Computed values

Calculations on LaAg3B2 [P6/mmm, No. 191] with DFT-PBEsol yield a lowest zone-centre optic mode frequency (negative when imaginary) of 86.43 cm^-1.
With PET-OMAD-S (machine-learned potential), we obtain for zinc-blende GaAs [F-43m, No. 216] (-2.4% uniaxial strain along [110]) a lowest zone-centre optic mode frequency (negative when imaginary) of 257.3 cm^-1.
Calculations on In2ScN3 [P-3m1, No. 164] with DFT-PBEsol yield a lowest zone-centre optic mode frequency (negative when imaginary) of 107.1 cm^-1.
Calculations on Na2HgSe2 [I4/mmm, No. 139] with DFT-PBEsol yield a lowest zone-centre optic mode frequency (negative when imaginary) of -31.65 cm^-1.
Calculations on NaN3 [R-3m, No. 166] (-0.8% biaxial strain in the (0001) plane) with DFT-PBEsol yield a lowest zone-centre optic mode frequency (negative when imaginary) of 127.8 cm^-1.
With DFT-PBEsol, we obtain for B2AlSb3 [I-4m2] a lowest zone-centre optic mode frequency (negative when imaginary) of 58.95 cm^-1, a directionally averaged lattice thermal conductivity κ_L at room temperature of 42.71 W/(m K), a κ_L (⊥ c, 300 K) of 50.89 W/(m K) and an isotropic average of the lattice thermal conductivity tensor at room temperature in the absence of isotopic disorder of 45.13 W/(m K).
With PET-MAD-S 1.6 (machine-learned potential), we obtain for Ni3Sn2Te2 [R-3m, No. 166] a lowest zone-centre optic mode frequency (negative when imaginary) of -67.32 cm^-1.
Calculations on HfN [P63/mmc, No. 194] with DFT-PBEsol yield a lowest zone-centre optic mode frequency (negative when imaginary) of 129.3 cm^-1, a ρ_ab (phonon-limited, 300 K) of 25.15 μΩ-cm, a phonon resistivity ρ_ph parallel to c at room temperature of 7.072 μΩ-cm, an electron-phonon mass enhancement parameter λ of 0.356 and a mean free path of electrons at room temperature of 10.10 nm. As measured, HfN (NaCl type, Fm-3m) has a resistivity of 32 μΩ cm. As measured, HfN (cubic, Fm-3m) has a resistivity of 33 μΩ cm (298 K).
With DFT-PBEsol, we obtain for rosiaite-type PbSb2O6 (at 6 GPa) a lowest zone-centre optic mode frequency (negative when imaginary) of 91.62 cm^-1, a directionally averaged lattice thermal conductivity κ_L at room temperature of 7.788 W/(m K), a κ_L (⊥ c, 300 K) of 8.926 W/(m K), a lattice thermal conductivity κ_L along c at room temperature of 5.513 W/(m K) and an isotropic average of the lattice thermal conductivity tensor at room temperature in the absence of isotopic disorder of 7.817 W/(m K).
With DFT-PBEsol, we obtain for HfNbSi2 [R-3m, No. 166] a lowest zone-centre optic mode frequency (negative when imaginary) of 139.9 cm^-1, a ρ_ab (phonon-limited, 300 K) of 43.63 μΩ-cm, a phonon resistivity ρ_ph parallel to c at room temperature of 72.88 μΩ-cm, an electron-phonon mass enhancement parameter λ of 0.759 and a mean free path of electrons at room temperature of 2.870 nm.
Calculations on LuAsO3 [R-3c] with SevenNet-l3i5 (machine-learned potential) yield a lowest zone-centre optic mode frequency (negative when imaginary) of -240.5 cm^-1.
With MACE-MPA-0 (machine-learned potential), we obtain for Pt3Pd3Sb2 [I-4m2, No. 119] a lowest zone-centre optic mode frequency (negative when imaginary) of 44.44 cm^-1.
With PET-OMat-S (machine-learned potential), we obtain for VTaC2 [P-6m2, No. 187] a lowest zone-centre optic mode frequency (negative when imaginary) of 221.2 cm^-1.
With MACE-MPA-0 (machine-learned potential), we obtain for α-Ga (at 10 GPa) a lowest zone-centre optic mode frequency (negative when imaginary) of 82.17 cm^-1.
With DFT-PBE, we obtain for HfIr3 [Pm-3m] a lowest zone-centre optic mode frequency (negative when imaginary) of 128.1 cm^-1.
Calculations on dolomite-type Cd0.5Mg0.5CO3 [R-3, No. 148] with DFT-PBEsol yield a lowest zone-centre optic mode frequency (negative when imaginary) of 132.2 cm^-1, a directionally averaged lattice thermal conductivity κ_L at room temperature of 5.768 W/(m K), a κ_L (⊥ c, 300 K) of 6.106 W/(m K), a lattice thermal conductivity κ_L along c at room temperature of 5.091 W/(m K) and an isotropic average of the lattice thermal conductivity tensor at room temperature in the absence of isotopic disorder of 5.834 W/(m K).
With DFT (r2SCAN), we obtain for fluorite-type NbH2 (-1.2% uniaxial strain along [001]) a lowest zone-centre optic mode frequency (negative when imaginary) of 1057 cm^-1, a ρ_ab (phonon-limited, 300 K) of 12.79 μΩ-cm, a phonon resistivity ρ_ph parallel to c at room temperature of 14.08 μΩ-cm, an electron-phonon mass enhancement parameter λ of 0.460 and a mean free path of electrons at room temperature of 6.676 nm.
Calculations on Cd2HgSSe2 [I-4m2] with DFT-PBEsol yield a lowest zone-centre optic mode frequency (negative when imaginary) of 25.65 cm^-1.
Calculations on IrNi [P-3m1, No. 164] with PET-OMat-S (machine-learned potential) yield a lowest zone-centre optic mode frequency (negative when imaginary) of 99.18 cm^-1.
Calculations on InAlP2 [P-4m2] with DFT-PBEsol yield a lowest zone-centre optic mode frequency (negative when imaginary) of 96.48 cm^-1 and a mean clamped-ion dielectric constant of 9.543.
Calculations on vacancy-ordered double perovskite Cs2WCl6 [Fm-3m] with DFT-PBEsol yield a lowest zone-centre optic mode frequency (negative when imaginary) of 50.36 cm^-1.
With DFT (r2SCAN), we obtain for HfZr2N3 [I4/mmm, No. 139] a lowest zone-centre optic mode frequency (negative when imaginary) of 143.0 cm^-1.
Calculations on TiSiO4 [I-4m2] (+1.2% uniaxial strain along [110]) with DFT-PBEsol yield a lowest zone-centre optic mode frequency (negative when imaginary) of 240.6 cm^-1, a directionally averaged lattice thermal conductivity κ_L at room temperature of 21.91 W/(m K), a κ_L (⊥ c, 300 K) of 21.88 W/(m K), a lattice thermal conductivity κ_L along c at room temperature of 21.95 W/(m K) and an isotropic average of the lattice thermal conductivity tensor at room temperature in the absence of isotopic disorder of 22.04 W/(m K).
With PET-OMat-S (machine-learned potential), we obtain for layered LiRhO2 a lowest zone-centre optic mode frequency (negative when imaginary) of 145.4 cm^-1.
With MACE-MPA-0 (machine-learned potential), we obtain for Pt2CuIn [P4/mmm, No. 123] a lowest zone-centre optic mode frequency (negative when imaginary) of 88.75 cm^-1.
With DFT (LDA), we obtain for BeTaSi [P63/mmc] a lowest zone-centre optic mode frequency (negative when imaginary) of 115.4 cm^-1.
With PET-OMAD-S+D3(BJ) (machine-learned potential), we obtain for GaAlSb2 [P-4m2] a lowest zone-centre optic mode frequency (negative when imaginary) of 55.75 cm^-1, a directionally averaged lattice thermal conductivity κ_L at room temperature of 30.67 W/(m K), a κ_L (⊥ c, 300 K) of 31.08 W/(m K), a lattice thermal conductivity κ_L along c at room temperature of 29.86 W/(m K) and an isotropic average of the lattice thermal conductivity tensor at room temperature in the absence of isotopic disorder of 31.36 W/(m K).
With DFT-PBEsol, we obtain for BaPb2As2 [P-3m1] a lowest zone-centre optic mode frequency (negative when imaginary) of 50.32 cm^-1.
Calculations on WRhCo2 [P4/mmm, No. 123] with MACE-MPA-0 (machine-learned potential) yield a lowest zone-centre optic mode frequency (negative when imaginary) of 115.1 cm^-1.
With DFT-PBEsol, we obtain for ordered In0.25Ga0.5Al0.25As [P-4m2, No. 115] a lowest zone-centre optic mode frequency (negative when imaginary) of 50.82 cm^-1, a directionally averaged lattice thermal conductivity κ_L at room temperature of 16.36 W/(m K), a κ_L (⊥ c, 300 K) of 18.81 W/(m K), a lattice thermal conductivity κ_L along c at room temperature of 11.44 W/(m K) and an isotropic average of the lattice thermal conductivity tensor at room temperature in the absence of isotopic disorder of 16.48 W/(m K).
With DFT-PBEsol, we obtain for AlB2N2P [P3m1, No. 156] a lowest zone-centre optic mode frequency (negative when imaginary) of 163.2 cm^-1.
Calculations on ZrTaCu2 [P-6m2, No. 187] with EAM (force field) (remark: doubtful: it relaxed to a cell whose proportions differ from the given one's by over 8%) yield a lowest zone-centre optic mode frequency (negative when imaginary) of 53.75 cm^-1.